Simulation summary

Crystal; Space group; Case; Functional; Remark; Result
monoclinic ZrO₂; -; Feᵢ, growth conditions giving the lowest defect formation energy; r²SCAN with HSE06 band edges; further charges may be stable; energy of formation for net charge -2 with the electron chemical potential at the VBM 13.39 eV
BaMgBiF; P4/nmm; Ba(Mg), growth conditions giving the lowest defect formation energy; r²SCAN+rVV10 with HSE06 band edges; -; "energy of formation for net charge 0 with the electron chemical potential at the VBM 2.30 eV; energy of formation for net charge -1 with the electron chemical potential at the VBM 4.10 eV; energy of formation for net charge -2 with the electron chemical potential at the VBM 6.26 eV"